formula	space group	method	remark	result
zirconium chloride (ZrCl)	R-3m	r2SCAN+rVV10	-	unit cell volume (hexagonal axes, 12 atoms) 271.0 Å³
β-LiUO2(AsO4)	P-1	r2SCAN meta-GGA	-	unit cell volume 261.0 Å³; number of atoms in the cell 18; volume per atom 14.50 Å³
Nb6WAl intermetallic	Cmmm	HSE06 hybrid DFT	-	unit cell volume 275.7 Å³; number of formula units Z 2
BaPdInSn2 intermetallic	I4mm	HSE06 hybrid DFT	-	unit cell volume 271.9 Å³; number of atoms in the cell 10; volume per atom 27.19 Å³
C6H16Ga2Cl4N2	P-1	PET-OMAD-S+D3(BJ) (machine-learned potential)	-	unit cell volume (Z = 1) 325.4 Å³
SrPbBaBN3	I4/mmm	WC	-	unit cell volume (Z = 4) 520.1 Å³
CuIn intermetallic	R-3m	MACE-MPA-0 (machine-learned potential)	-	unit cell volume (hexagonal axes, Z = 3) 111.5 Å³
Rb2AgAsS4	P-1	r2SCAN meta-GGA	-	unit cell volume (16 atoms) 457.4 Å³
Ag2MgGeO4	I-4	r2SCAN meta-GGA	-	unit cell volume 219.7 Å³; number of formula units Z 2
lithium indium gallium oxide (Li2InGaO4)	P2/m	r2SCAN meta-GGA	-	unit cell volume (8 atoms) 78.88 Å³
potassium sulfide (K2S)	Fm-3m	GGA-PBE	-	unit cell volume 415.3 Å³; number of atoms in the cell 12
Ag4Pb intermetallic	C2/m	r2SCAN+SOC	doubtful: the cells may differ in a second way, such as a distortion that only some of them made, so their differences needn't come from the stated change	unit cell volume 195.9 Å³; number of formula units Z 2; volume per atom 19.59 Å³
rock salt GeS	-	r2SCAN+rVV10	-	unit cell volume (8 atoms) 154.4 Å³; volume per atom 19.30 Å³
CaLaFeMoO6	Pc	r2SCAN+U	-	unit cell volume 243.6 Å³; number of formula units Z 2; volume per atom 12.18 Å³
uranium americium oxide (UAm3O7)	Cmcm	r2SCAN+U	-	unit cell volume (44 atoms) 665.3 Å³
InGaPSb	Cm	PET-OMAD-S (machine-learned potential)	-	unit cell volume 642.5 Å³; number of formula units Z 6
Ba3SiGe2O9	R-3m	SevenNet-0 (machine-learned potential)	-	unit cell volume (hexagonal axes, 45 atoms) 596.4 Å³; volume per atom 13.25 Å³
HfZrTiTe3S3	P1	r2SCAN+D3(BJ)	-	unit cell volume 237.0 Å³; number of formula units Z 1
SrMgC2O6	R-3	GGA-PBEsol	-	unit cell volume (hexagonal axes) 342.9 Å³; number of formula units Z 3
LuB2C2	P4/mbm	r2SCAN meta-GGA	-	unit cell volume (10 atoms) 96.80 Å³
niobium germanide (Nb3Ge5)	C2	r2SCAN meta-GGA	-	unit cell volume (Z = 18) 2347 Å³
La2ScTa intermetallic	Pmm2	DFT-LDA	-	unit cell volume 97.60 Å³; number of formula units Z 1; volume per atom 24.40 Å³
ZrTiIr6 intermetallic	Fm-3m	DFT-LDA	-	unit cell volume (32 atoms) 461.0 Å³
CuNbO3	Cmcm	HSE06 hybrid DFT	-	unit cell volume (40 atoms) 440.4 Å³; volume per atom 11.01 Å³
silver nickel palladium oxide (AgNiPd2O6)	C2/m	r2SCAN meta-GGA	-	unit cell volume (Z = 2) 262.8 Å³
potassium thallium iodide (KTlI2)	P-3m1	r2SCAN meta-GGA	-	unit cell volume 177.8 Å³; number of formula units Z 1
zinc cadmium oxide (ZnCd5O6)	P31m	GGA-PBEsol	-	unit cell volume 183.3 Å³; number of atoms in the cell 12; volume per atom 15.27 Å³
HfCu3Se3S	R3m	PET-MAD-S 1.6 (machine-learned potential)	-	unit cell volume (hexagonal axes, Z = 3) 540.4 Å³
strontium niobium oxide (SrNb2O6)	P4/mmm	GGA-PBEsol	-	unit cell volume (9 atoms) 122.5 Å³
scandium tungsten boride (ScWB2)	Amm2	N12	-	unit cell volume (Z = 2) 89.10 Å³
Ti2Ag intermetallic	I4/mmm	PET-OMat-S (machine-learned potential)	-	unit cell volume (Z = 2) 103.9 Å³; volume per atom 17.31 Å³
Rh5Ge	C2/m	GGA-PBEsol	-	unit cell volume (12 atoms) 162.9 Å³; volume per atom 13.57 Å³